PET-MAD-S 1.6 (machine-learned potential) run on ScZn2 [P6/mmm] finished: cell volume V (Z = 1) = 51.22 Å³
r²SCAN run on HfNbNiP [P21/m] finished: cell volume V (8 atoms) = 122.0 Å³, volume per atom = 15.25 Å³
r²SCAN run on PbZrN2 [R-3m] finished: cell volume V (hexagonal axes) = 177.8 Å³, number of atoms in the cell = 12
r²SCAN run on Na3CuGa4Si8O24 [P2] finished: cell volume V (40 atoms) = 417.6 Å³
PET-OMat-S (machine-learned potential) run on Ga2S2Te [Cc] finished: cell volume V = 542.3 Å³, number of formula units Z = 4
r²SCAN run on LaPdAs [Cmcm] finished: cell volume V (12 atoms) = 269.3 Å³
LDA run on Zr2VRe3 [R-3m] finished: cell volume V (hexagonal axes, Z = 3) = 296.3 Å³
PBEsol run on Ca2ZrTiO6 [P4/mmm] finished: cell volume V = 125.7 Å³, number of formula units Z = 1, volume per atom = 12.57 Å³
r2SCAN+rVV10 run on KAg2SbSe4 [Ama2] finished: cell volume V (32 atoms) = 905.3 Å³
rSCAN run on Zr3Sb [Pm-3m] finished: cell volume V = 88.05 Å³, number of formula units Z = 1
r²SCAN run on Gd2W3O12 [Pbcn] finished: cell volume V (Z = 4) = 1485 Å³
MACE-MPA-0 (machine-learned potential) run on ScB3O6 [C2] finished: cell volume V (20 atoms) = 238.8 Å³
SevenNet-l3i5+D3(BJ) (machine-learned potential) run on HfGeSi2O8 [C2] finished: cell volume V = 381.2 Å³, number of formula units Z = 2
r2SCAN+rVV10 run on CaHgSn2P4 [I-4] finished: cell volume V = 430.6 Å³, number of atoms in the cell = 16
AM05 run on breithauptite (NiSb) finished: cell volume V (Z = 2) = 67.83 Å³, volume per atom = 16.96 Å³
r2SCAN+rVV10 run on Cd2AsCl2 [C2/m] finished: cell volume V = 510.6 Å³, number of atoms in the cell = 20
PBE run on ThMn2Si2 [I4/mmm] finished: cell volume V = 165.2 Å³, number of formula units Z = 2
SevenNet-l3i5 (machine-learned potential) run on InGaBi2 [P-4m2] finished: cell volume V = 146.2 Å³, number of formula units Z = 1
HSEsol run on CsHgScSeS2 [Cmcm] finished: cell volume V = 652.1 Å³, number of atoms in the cell = 24, volume per atom = 27.17 Å³
PBEsol run on Ag3Pd [Pm-3m] finished: cell volume V = 64.15 Å³, number of formula units Z = 1, volume per atom = 16.04 Å³
r²SCAN run on Hf2VNiSi4 [Pmm2] finished: cell volume V = 117.9 Å³, number of formula units Z = 1
revPBE run on ZrNF [P42/mmc] finished: cell volume V (Z = 2) = 72.57 Å³
r2SCAN+rVV10 run on PbSnI4 [Pmm2] finished: cell volume V = 254.6 Å³, number of atoms in the cell = 6
N12 run on Sr2Sc2O5 [C2/m] finished: cell volume V (18 atoms) = 262.0 Å³
r²SCAN run on Mg4PbP2Bi2 [P4/mmm] finished: cell volume V (Z = 1) = 248.5 Å³, volume per atom = 27.61 Å³
r²SCAN run on Li3Ni4MnO8 [P1] finished: cell volume V (Z = 1) = 138.2 Å³
PBEsol run on HfTaC2 [R-3m] finished: cell volume V (hexagonal axes) = 138.2 Å³, number of formula units Z = 3
r²SCAN run on Y2Au3Al4Si [P-4m2] finished: cell volume V (Z = 1) = 191.1 Å³, volume per atom = 19.11 Å³
r²SCAN run on ZrV5 [Cmmm] finished: cell volume V = 177.9 Å³, number of atoms in the cell = 12, volume per atom = 14.83 Å³
r²SCAN run on Y3ScPd8Cu4 [Immm] finished: cell volume V = 528.6 Å³, number of atoms in the cell = 32
PBEsol run on NbWCN [Pmma] finished: cell volume V = 82.62 Å³, number of atoms in the cell = 8
r²SCAN run on Hf6GaAs2 [P3] finished: cell volume V = 345.3 Å³, number of formula units Z = 2, volume per atom = 19.19 Å³